Simulation summary

1. rhombohedral CaBa4Te5 [R-3m, rhombohedral], at T = 300 K: r²SCAN+rVV10 median free path ℓ of the phonons that carry heat 23 nm, median v_g (heat carriers) 1.5 km s⁻¹, median relaxation time τ of the heat carriers 14 ps
2. tetragonal Ni2FeW [I4/mmm, tetragonal]: DFT (r2SCAN) shortest Ni–Ni distance 2.55 Å, distance between the nearest tungsten and iron atoms 2.55 Å
3. monoclinic BaSbBr [P21/m, monoclinic]: r²SCAN+rVV10 11 component of the elastic stiffness tensor in Voigt notation 53.9 GPa, 12 component of the elastic stiffness tensor in Voigt notation 24.5 GPa, 13 component of the elastic stiffness tensor in Voigt notation 20.6 GPa, 22 component of the elastic stiffness tensor in Voigt notation 70.4 GPa, 23 component of the elastic stiffness tensor in Voigt notation 17.6 GPa, 33 component of the elastic stiffness tensor in Voigt notation 67.3 GPa
4. triclinic MoNb7Zr8C16 [P-1, triclinic]: DFT (r2SCAN) shear modulus 196 GPa, Young's modulus 475 GPa
5. Sr2BiNiO6 [I4/m]: r²SCAN+U Sr-site V_zz -5.53 ×10²¹ V/m², Sr-site field-gradient asymmetry parameter 0.00, magnitude of the Sr quadrupole coupling constant 40.8 MHz, highest zero-field quadrupole resonance frequency of the Sr nuclei 6.79 MHz, Bi-site V_zz -18.9 ×10²¹ V/m², Bi-site field-gradient asymmetry parameter 0.00
6. trigonal CdCaSeS [P3m1, trigonal]: strained cells' stresses (r²SCAN+rVV10) longitudinal modulus C_L as entered in AMSET 57 GPa
7. vertical MoSTe/WTeS heterostructure of monolayers: HSE06 with r²SCAN's spin-orbit shift theoretical band gap E_g of the bottom layer 1.65 eV, theoretical band gap E_g of the top layer 1.49 eV
8. LiNiAlF6 [P42nm]: r²SCAN+U distance to the convex hull 0.0 meV per atom, mass density 3.78 g cm⁻³
9. GaAs/GaAs0.6875P0.3125 on AlAs(001): HSE06 with spin–orbit coupling conduction band step from the first layer to the second layer 0.163 eV, valence band step from the second layer to the first layer 0.077 eV, theoretical band gap E_g of the first layer 1.271 eV, theoretical band gap E_g of the second layer 1.512 eV
10. Chevrel phase Mo6YbSe8: DFT (r2SCAN) E_f -0.83 eV atom⁻¹
11. orthorhombic Bi2InNaCs2 [Ibam, orthorhombic], start: r²SCAN: GW (G₀W₀@r²SCAN) theoretical VBM–CBM gap 0.93 eV
12. triclinic AlGaMgTe2Se2 [P1, triclinic], holes: HSE06 with spin–orbit coupling Seebeck coefficient (1e+18 cm⁻³ doping, 600 K) 695 uV/K, Seebeck coefficient (1e+19 cm⁻³ doping, 600 K) 497 uV/K, Seebeck coefficient (1e+20 cm⁻³ doping, 600 K) 302 uV/K, Seebeck coefficient (1e+21 cm⁻³ doping, 600 K) 130 uV/K
13. orthorhombic Sc5Si2S2 [Cmce, orthorhombic]: DFT (r2SCAN) net spin moment 0.21 μ_B/atom
14. tetragonal BiPd2 [I4/mmm, tetragonal]: DFT (r2SCAN) Im ε_inter at ħω = 3 eV 15, Im ε_inter at ħω = 5 eV 8.3
15. amorphous aluminum-oxygen (40 at.% Al and 60 at.% O), interstitial Ti (Ti_i), mean value for the sites sampled: hybrid DFT (HSE06) (remark: this method missed its lab check; a learned potential made the glass) E_vert(0→+1) referenced to the valence band maximum 2.78 eV, vertical (Franck–Condon) 0 → +1 transition level below the CBM 2.62 eV
16. GeAs4Se7 [P-3m1]: r²SCAN with spin–orbit coupling (remark: The undoped crystal's own electrons and holes change the coefficient by 10 μV/K or more up to 10¹⁹ per cm³ at 600 K and up to 10²⁰ at 900 K, and the second set's often at heavier doping and lower temperature too. Those values, of which some even have their sign reversed, hang on the gap, and on giving electrons and holes the same relaxation time. r2SCAN usually makes a gap too narrow. HSE06 gives these bands a gap of 0.66 eV) σ_a/τ (undoped, 300 K) 0.00052 ×10¹⁸ per Ω m s, σ_a/τ (undoped, 600 K) 0.11 ×10¹⁸ per Ω m s, σ_a/τ (undoped, 900 K) 0.81 ×10¹⁸ per Ω m s
17. monoclinic OsTi2O6 [P21/c, monoclinic]: r²SCAN+U average volume per atom 10.5 A^3/atom
18. trigonal Be2MgAs2 [P-3m1, trigonal]: r²SCAN with spin–orbit coupling (remark: The undoped crystal's own electrons and holes change the coefficient by 10 μV/K or more up to 10¹⁸ per cm³ at 900 K, and the second set's often at heavier doping and lower temperature too. Those values hang on the gap, and on giving electrons and holes the same relaxation time. r2SCAN usually makes a gap too narrow. HSE06 gives these bands a gap of 0.84 eV) Seebeck coefficient along a at zero doping and T = 600 K -53 uV/K, Seebeck coefficient along a at zero doping and T = 900 K -51 uV/K, undoped thermopower at 600 K with ∇T along c -557 uV/K, undoped thermopower at 900 K with ∇T along c -412 uV/K
19. Mo3As7 [Im-3m]: DFT (r2SCAN) Im ε_inter at ħω = 0.5 eV 62, Im ε_inter at ħω = 0.75 eV 26, Im ε_inter at ħω = 1 eV 11, Im ε_inter at ħω = 1.25 eV 11, Im ε_inter at ħω = 1.5 eV 8.9, Im ε_inter at ħω = 2 eV 14
20. monoclinic ThTl4Te4 [C2/m, monoclinic]: r²SCAN+rVV10 phonon free energy at 50 K 9 meV per atom, phonon free energy at 100 K -3 meV per atom, phonon free energy at 200 K -44 meV per atom, phonon free energy at 298 K -97 meV per atom, phonon free energy at 600 K -305 meV per atom, phonon free energy at 1000 K -641 meV per atom
21. monoclinic SnIn2La2 [C2/m, monoclinic]: DFT (r2SCAN) spectral reflectance R(λ) at 450 nm 49 %, spectral reflectance R(λ) at 550 nm 51 %, spectral reflectance R(λ) at 633 nm 50 %, spectral reflectance R(λ) at 650 nm 51 %
22. monoclinic SnCuYS3 [P21/m, monoclinic]: DFT (r2SCAN) average volume per atom 22.1 A^3/atom
23. ZnIn2PbAs4 [I-42m]: DFT (r2SCAN) (remark: doubtful: differences from other cells or methods may come from unequal k-meshes, smearings or other settings) C44 38.95 GPa
24. cubic LiFr2SbCl6 [Fm-3m, cubic]: r²SCAN+rVV10 distance to the convex hull 1 meV per atom, mass density 4.53 g cm⁻³, ΔH_f (incl. SOC) -1.834 eV atom⁻¹